With r2SCAN+SOC, we obtain for valence-band holes in CuScTe₂ (C2/m) (remark: The undoped crystal's own electrons and holes change the coefficient by 10 μV/K or more up to 10¹⁸ per cm³ at 300 K, up to 10¹⁹ at 600 K and up to 10²⁰ at 900 K, and the second set's often at heavier doping and lower temperature too. Those values hang on the gap, and on giving electrons and holes the same relaxation time. r2SCAN usually makes a gap too narrow. HSE06 gives these bands a gap of 0.48 eV) a highest power factor normalised by the relaxation time at 300 K of 4.3 ×10¹⁰ W/(m K² s), a highest power factor normalised by the relaxation time at 600 K of 13 ×10¹⁰ W/(m K² s) and a highest power factor normalised by the relaxation time at 900 K of 24 ×10¹⁰ W/(m K² s).
With r2SCAN+SOC, we obtain for electrons in Hg2CdTeSe2 (Cmc21) (remark: The undoped crystal's own electrons and holes change the coefficient by 10 μV/K or more up to 10¹⁸ per cm³ at 300 K, up to 10¹⁸ at 600 K and up to 10¹⁹ at 900 K, and the second set's often at heavier doping and lower temperature too. Those values hang on the gap, and on giving electrons and holes the same relaxation time. r2SCAN usually makes a gap too narrow. HSE06 gives these bands a gap of 0.29 eV) a highest power factor normalised by the relaxation time at 300 K of 0.52 ×10¹⁰ W/(m K² s), a highest power factor normalised by the relaxation time at 600 K of 1.8 ×10¹⁰ W/(m K² s) and a highest power factor normalised by the relaxation time at 900 K of 3.8 ×10¹⁰ W/(m K² s).
Calculations on valence-band holes in CuSnSbSe₃ (P2₁/m) with r2SCAN+SOC (remark: The undoped crystal's own electrons and holes change the coefficient by 10 μV/K or more up to 10¹⁹ per cm³ at 600 K and up to 10²⁰ at 900 K, and the second set's often at heavier doping and lower temperature too. Those values, of which some even have their sign reversed, hang on the gap, and on giving electrons and holes the same relaxation time. r2SCAN usually makes a gap too narrow. HSE06 gives these bands a gap of 0.66 eV) yield a highest power factor normalised by the relaxation time at 300 K of 15 ×10¹⁰ W/(m K² s), a highest power factor normalised by the relaxation time at 600 K of 30 ×10¹⁰ W/(m K² s) and a highest power factor normalised by the relaxation time at 900 K of 44 ×10¹⁰ W/(m K² s).
With r2SCAN+SOC, we obtain for valence-band holes in SrAuScSe₃ (P2₁/m) (remark: The undoped crystal's own electrons and holes change the coefficient by 10 μV/K or more up to 10¹⁹ per cm³ at 300 K, up to 10²⁰ at 600 K and up to 10²⁰ at 900 K, and the second set's often at heavier doping and lower temperature too. Those values, of which some even have their sign reversed, hang on the gap, and on giving electrons and holes the same relaxation time. r2SCAN usually makes a gap too narrow. HSE06 gives these bands a gap of 0.50 eV) a highest power factor normalised by the relaxation time at 300 K of 4.9 ×10¹⁰ W/(m K² s), a highest power factor normalised by the relaxation time at 600 K of 9.6 ×10¹⁰ W/(m K² s) and a highest power factor normalised by the relaxation time at 900 K of 11 ×10¹⁰ W/(m K² s).
Calculations on n-type conduction in Cs₂Hg₃Ge₂S₈ (P1̄) with HSE06+SOC yield a highest power factor normalised by the relaxation time at 300 K of 4.4 ×10¹⁰ W/(m K² s), a highest power factor normalised by the relaxation time at 600 K of 11 ×10¹⁰ W/(m K² s) and a highest power factor normalised by the relaxation time at 900 K of 19 ×10¹⁰ W/(m K² s).
With HSE06+SOC, we obtain for holes in Ba3Sr3Sb2N2 (P63/mmc) a maximum PF/τ at 300 K with a Seebeck coefficient of at least 100 μV/K in magnitude of 3.1 ×10¹⁰ W/(m K² s).
With HSE06+SOC, we obtain for valence-band holes in RbCu₂TaTe₄ (Ama2) a highest power factor normalised by the relaxation time at 300 K of 7.0 ×10¹⁰ W/(m K² s), a highest power factor normalised by the relaxation time at 600 K of 17 ×10¹⁰ W/(m K² s) and a highest power factor normalised by the relaxation time at 900 K of 25 ×10¹⁰ W/(m K² s).
With r2SCAN+SOC, we obtain for valence-band holes in BaZnGe (P6₃/mmc) (remark: The undoped crystal's own electrons and holes change the coefficient by 10 μV/K or more up to 10²¹ per cm³ at 300 K, up to 10²¹ at 600 K and up to 10²¹ at 900 K, and the second set's often at heavier doping and lower temperature too. Those values, of which some even have their sign reversed, hang on the overlap, and on giving electrons and holes the same relaxation time. r2SCAN can close a real gap. HSE06 gives these bands no gap) a highest power factor normalised by the relaxation time at 600 K of 1.7 ×10¹⁰ W/(m K² s) and a highest power factor normalised by the relaxation time at 900 K of 5.7 ×10¹⁰ W/(m K² s).
With r2SCAN+SOC, we obtain for n-type conduction in alpha-RbN₃ a highest power factor normalised by the relaxation time at 300 K of 8.1 ×10¹⁰ W/(m K² s), a highest power factor normalised by the relaxation time at 600 K of 28 ×10¹⁰ W/(m K² s) and a highest power factor normalised by the relaxation time at 900 K of 47 ×10¹⁰ W/(m K² s).
Calculations on holes in BaSrMgBi2 (Cmc21) with HSE06+SOC yield a maximum PF/τ at 300 K with a Seebeck coefficient of at least 100 μV/K in magnitude of 2.2 ×10¹⁰ W/(m K² s).
Calculations on n-type conduction in Pb₇SnTe₈ (Fm3̄m) with r2SCAN+SOC (remark: The undoped crystal's own electrons and holes change the coefficient by 10 μV/K or more up to 10¹⁸ per cm³ at 300 K, up to 10¹⁹ at 600 K and up to 10¹⁹ at 900 K, and the second set's often at heavier doping and lower temperature too. Those values hang on the overlap, and on giving electrons and holes the same relaxation time. r2SCAN can close a real gap. HSE06 gives these bands no gap) yield a maximum PF/τ at 300 K with a Seebeck coefficient of at least 100 μV/K in magnitude of 3.7 ×10¹⁰ W/(m K² s), a maximum PF/τ at 600 K with a Seebeck coefficient of at least 100 μV/K in magnitude of 13 ×10¹⁰ W/(m K² s) and a maximum PF/τ at 900 K with a Seebeck coefficient of at least 100 μV/K in magnitude of 47 ×10¹⁰ W/(m K² s).
With r2SCAN+SOC, we obtain for valence-band holes in ZnSnSbP (Cc) (remark: The undoped crystal's own electrons and holes change the coefficient by 10 μV/K or more up to 10¹⁸ per cm³ at 600 K and up to 10¹⁹ at 900 K, and the second set's often at heavier doping and lower temperature too. Those values hang on the gap, and on giving electrons and holes the same relaxation time. r2SCAN usually makes a gap too narrow. HSE06 gives these bands a gap of 0.91 eV) a maximum PF/τ at 300 K with a Seebeck coefficient of at least 100 μV/K in magnitude of 4.0 ×10¹⁰ W/(m K² s), a maximum PF/τ at 600 K with a Seebeck coefficient of at least 100 μV/K in magnitude of 19 ×10¹⁰ W/(m K² s) and a maximum PF/τ at 900 K with a Seebeck coefficient of at least 100 μV/K in magnitude of 44 ×10¹⁰ W/(m K² s).
Calculations on valence-band holes in YCuPb (P6₃mc) with HSE06+SOC yield a highest power factor normalised by the relaxation time at 300 K of 0.37 ×10¹⁰ W/(m K² s), a highest power factor normalised by the relaxation time at 600 K of 1.2 ×10¹⁰ W/(m K² s) and a highest power factor normalised by the relaxation time at 900 K of 1.6 ×10¹⁰ W/(m K² s).
With HSE06+SOC, we obtain for holes in HgSnS (P3m1) a highest power factor normalised by the relaxation time at 300 K of 14 ×10¹⁰ W/(m K² s), a highest power factor normalised by the relaxation time at 600 K of 30 ×10¹⁰ W/(m K² s) and a highest power factor normalised by the relaxation time at 900 K of 49 ×10¹⁰ W/(m K² s).
With r2SCAN+SOC, we obtain for n-type conduction in Ba₂CaP₂ (P2₁/c) a highest power factor normalised by the relaxation time at 300 K of 6.8 ×10¹⁰ W/(m K² s), a highest power factor normalised by the relaxation time at 600 K of 13 ×10¹⁰ W/(m K² s) and a highest power factor normalised by the relaxation time at 900 K of 17 ×10¹⁰ W/(m K² s).
With r2SCAN+SOC, we obtain for valence-band holes in GaGeF₅ (Immm) a highest power factor normalised by the relaxation time at 300 K of 16 ×10¹⁰ W/(m K² s), a highest power factor normalised by the relaxation time at 600 K of 31 ×10¹⁰ W/(m K² s) and a highest power factor normalised by the relaxation time at 900 K of 40 ×10¹⁰ W/(m K² s).
Calculations on valence-band holes in β-SeO₂ (Pmc2₁) with r2SCAN+SOC yield a highest power factor normalised by the relaxation time at 300 K of 6.9 ×10¹⁰ W/(m K² s), a highest power factor normalised by the relaxation time at 600 K of 19 ×10¹⁰ W/(m K² s) and a highest power factor normalised by the relaxation time at 900 K of 27 ×10¹⁰ W/(m K² s).
Calculations on n-type conduction in Ba₃Sc₄O₉ (R3̄m) with r2SCAN+SOC yield a highest power factor normalised by the relaxation time at 300 K of 16 ×10¹⁰ W/(m K² s), a highest power factor normalised by the relaxation time at 600 K of 23 ×10¹⁰ W/(m K² s) and a highest power factor normalised by the relaxation time at 900 K of 24 ×10¹⁰ W/(m K² s).
With r2SCAN+SOC, we obtain for valence-band holes in 2H-ZnSe a maximum PF/τ at 600 K with a Seebeck coefficient of at least 100 μV/K in magnitude of 17 ×10¹⁰ W/(m K² s).
With HSE06+SOC, we obtain for valence-band holes in K₃PdH₅ (P4/mbm) a highest power factor normalised by the relaxation time at 300 K of 4.7 ×10¹⁰ W/(m K² s), a highest power factor normalised by the relaxation time at 600 K of 11 ×10¹⁰ W/(m K² s) and a highest power factor normalised by the relaxation time at 900 K of 13 ×10¹⁰ W/(m K² s).
Calculations on valence-band holes in BaPd(SeO₃)₂ (C2/c) with HSE06+SOC yield a highest power factor normalised by the relaxation time at 300 K of 4.7 ×10¹⁰ W/(m K² s), a highest power factor normalised by the relaxation time at 600 K of 11 ×10¹⁰ W/(m K² s) and a highest power factor normalised by the relaxation time at 900 K of 15 ×10¹⁰ W/(m K² s).
Calculations on electrons in Ga3AlP4 (I-42m) with r2SCAN+SOC yield a highest power factor normalised by the relaxation time at 300 K of 14 ×10¹⁰ W/(m K² s), a highest power factor normalised by the relaxation time at 600 K of 42 ×10¹⁰ W/(m K² s) and a highest power factor normalised by the relaxation time at 900 K of 89 ×10¹⁰ W/(m K² s).
Calculations on valence-band holes in Cu₂Al₂Te₃Se (C2) with HSE06+SOC yield a maximum PF/τ at 300 K with a Seebeck coefficient of at least 100 μV/K in magnitude of 6.0 ×10¹⁰ W/(m K² s) and a maximum PF/τ at 600 K with a Seebeck coefficient of at least 100 μV/K in magnitude of 22 ×10¹⁰ W/(m K² s).
With HSE06+SOC, we obtain for holes in LiBrO4·3H2O (P63mc) a highest power factor normalised by the relaxation time at 300 K of 11 ×10¹⁰ W/(m K² s), a highest power factor normalised by the relaxation time at 600 K of 18 ×10¹⁰ W/(m K² s) and a highest power factor normalised by the relaxation time at 900 K of 20 ×10¹⁰ W/(m K² s).
Calculations on n-type conduction in BaMg₄Ge₃ (P4/mmm) with r2SCAN+SOC (remark: The undoped crystal's own electrons and holes change the coefficient by 10 μV/K or more up to 10²⁰ per cm³ at 300 K, up to 10²⁰ at 600 K and up to 10²⁰ at 900 K, and the second set's often at heavier doping and lower temperature too. Those values, of which some even have their sign reversed, hang on the overlap, and on giving electrons and holes the same relaxation time. r2SCAN can close a real gap. HSE06 gives these bands no gap) yield a highest power factor normalised by the relaxation time at 600 K of 14 ×10¹⁰ W/(m K² s) and a highest power factor normalised by the relaxation time at 900 K of 26 ×10¹⁰ W/(m K² s).
With r2SCAN+SOC, we obtain for electrons in wurtzite InAs (P63mc) (remark: The undoped crystal's own electrons and holes change the coefficient by 10 μV/K or more up to 10¹⁸ per cm³ at 600 K and up to 10¹⁸ at 900 K, and the second set's often at heavier doping and lower temperature too. Those values hang on the gap, and on giving electrons and holes the same relaxation time. r2SCAN usually makes a gap too narrow. HSE06 gives these bands a gap of 0.36 eV) a maximum PF/τ at 600 K with a Seebeck coefficient of at least 100 μV/K in magnitude of 1.4 ×10¹⁰ W/(m K² s) and a maximum PF/τ at 900 K with a Seebeck coefficient of at least 100 μV/K in magnitude of 3.0 ×10¹⁰ W/(m K² s).
Calculations on n-type conduction in SrAl₂H₂ (P3̄m1) with r2SCAN+SOC (remark: The undoped crystal's own electrons and holes change the coefficient by 10 μV/K or more up to 10²⁰ per cm³ at 300 K, up to 10²⁰ at 600 K and up to 10²¹ at 900 K, and the second set's often at heavier doping and lower temperature too. Those values hang on the overlap, and on giving electrons and holes the same relaxation time. r2SCAN can close a real gap. HSE06 gives these bands no gap) yield a highest power factor normalised by the relaxation time at 300 K of 3.9 ×10¹⁰ W/(m K² s), a highest power factor normalised by the relaxation time at 600 K of 15 ×10¹⁰ W/(m K² s) and a highest power factor normalised by the relaxation time at 900 K of 31 ×10¹⁰ W/(m K² s).
Calculations on valence-band holes in Sn₂Te₅ (C2/m) with HSE06+SOC yield a maximum PF/τ at 300 K with a Seebeck coefficient of at least 100 μV/K in magnitude of 3.3 ×10¹⁰ W/(m K² s), a maximum PF/τ at 600 K with a Seebeck coefficient of at least 100 μV/K in magnitude of 8.3 ×10¹⁰ W/(m K² s) and a maximum PF/τ at 900 K with a Seebeck coefficient of at least 100 μV/K in magnitude of 38 ×10¹⁰ W/(m K² s).
Calculations on n-type conduction in Ba₃Cu₂Sc₂O₅S₂ (I4/mmm) with HSE06+SOC yield a maximum PF/τ at 300 K with a Seebeck coefficient of at least 100 μV/K in magnitude of 3.2 ×10¹⁰ W/(m K² s) and a maximum PF/τ at 600 K with a Seebeck coefficient of at least 100 μV/K in magnitude of 7.2 ×10¹⁰ W/(m K² s).
Calculations on valence-band holes in BaZnSn₂F₈ (P1̄) with r2SCAN+SOC yield a highest power factor normalised by the relaxation time at 300 K of 12 ×10¹⁰ W/(m K² s), a highest power factor normalised by the relaxation time at 600 K of 22 ×10¹⁰ W/(m K² s) and a highest power factor normalised by the relaxation time at 900 K of 27 ×10¹⁰ W/(m K² s).
Calculations on valence-band holes in BaTi(AsO₄)₂ (C2/m) with HSE06+SOC yield a highest power factor normalised by the relaxation time at 300 K of 18 ×10¹⁰ W/(m K² s), a highest power factor normalised by the relaxation time at 600 K of 31 ×10¹⁰ W/(m K² s) and a highest power factor normalised by the relaxation time at 900 K of 37 ×10¹⁰ W/(m K² s).
Calculations on valence-band holes in Ba₇In₂Se₆F₈ (C2/m) with r2SCAN+SOC yield a highest power factor normalised by the relaxation time at 300 K of 4.2 ×10¹⁰ W/(m K² s), a highest power factor normalised by the relaxation time at 600 K of 6.5 ×10¹⁰ W/(m K² s) and a highest power factor normalised by the relaxation time at 900 K of 9.2 ×10¹⁰ W/(m K² s).